Computed values

According to r²SCAN with HSE06's shift, a-Hf11.7Te21.7O66.7 (remark: a learned potential made the glass) has a theoretical Tauc-plot optical bandgap of 3.621 eV and a refractive index (633 nm) of 2.110.
According to HSE06, Nd3Os2O10 (C2/m, No. 12) (remark: 4f moments left out) has a max. abs. magnetic moment per Os atom (within atomic spheres) of 0.68 Bohr magnetons.
According to r²SCAN+rVV10, BaCaMgAs2 (Cmc21) has a compression modulus of 45 GPa.
According to HSE06, BaCo(AsO4)2 (R-3) has a theoretical smallest direct gap of 2.79 eV.
At the r²SCAN level, Yb4OCl6 (P63mc) shows a static dielectric constant ε0 of 10.
According to r²SCAN, Pb2HfNbO6 (Fm-3m, No. 225) has a crystallographic density Dx of 9.444 g/cm³, an average nearest-neighbour interatomic distance of 2.199 Å, an a of 8.192 Å and an avg. NN distance at the Nb site (6 neighbors) of 2.016 Å.
At the r²SCAN level, Zr3SnCN (P-3m1, No. 164) shows an absolute value of the nuclear quadrupole coupling constant of nitrogen of 0.268 MHz and a maximum nitrogen nuclear quadrupole resonance (NQR) frequency of 0.201 MHz.
At the r²SCAN+rVV10 level, RbHCl (P2_1/c, No. 14) shows a cell volume per atom of 30 A^3/atom.
According to HSE06, ordered Hf0.25Zr0.75Si (Pm, No. 6) has a theoretical energy band gap of 0.0 eV.
According to r²SCAN+rVV10 shifted to the HSE06 gap, ordered Ba0.5Sr0.25Ca0.25Te (P2/m, No. 10) has a long-wavelength refractive index of 2.37, an electronic part of the relative permittivity (εel) of 5.61, a refractive index at a wavelength of 589 nm of 2.57, a long-wavelength refractive-index anisotropy of 0.010, a double refraction for 589 nm light of 0.020 and a direct absorption edge (α = 1 μm⁻¹) of 2.85 eV.
According to r²SCAN+rVV10, P63/mmc Nb2GaC(0001) on P42/nmc HfO2(101) has a shortest distance across the interface of 2.17 Å and an interface dipole Δ of 0.68 eV.
According to LDA, 2H-TaS2 (P63/mmc) has a density of states N(E) averaged over approximately EF ± 0.4 eV of 0.634 states/eV per atom.
According to PBEsol, AgAlSnTe4 (I-4, No. 82) has a crystallographic density Dx of 5.64 g/cm³ and a decomposition energy ΔEd (compound minus competing phases) of 40 meV per atom.
At the r²SCAN level, YMnB4 (Pbam) shows a mean atoms-in-molecules (AIM) basin volume for Y of 12.4 Å3, a mean atoms-in-molecules (AIM) basin volume for Mn of 9.7 Å3 and a mean atoms-in-molecules (AIM) basin volume for B of 9.1 Å3.
According to r²SCAN, CuWO3F2 (P2_1/m, No. 11) (at T = 600 K) has a median phonon mean free path for heat conduction of 2.6 nm, a median group velocity of heat-carrying phonons of 2.4 km/s and a median lifetime of heat-carrying phonons of 1.1 ps.
At the r²SCAN level, PdAg5Au6 (C2/m) shows a per-atom electron population of the occupied Pd(4d) states of 9.5, a centre of gravity of the occupied Pd 4d states with respect to the Fermi energy of -2.13 eV, a per-atom electron population of the occupied Ag(4d) states of 9.9, a centre of gravity of the occupied Ag 4d states with respect to the Fermi energy of -4.63 eV, a per-atom electron population of the occupied Au(5d) states of 9.8 and a centre of gravity of the occupied Au 5d states with respect to the Fermi energy of -4.32 eV.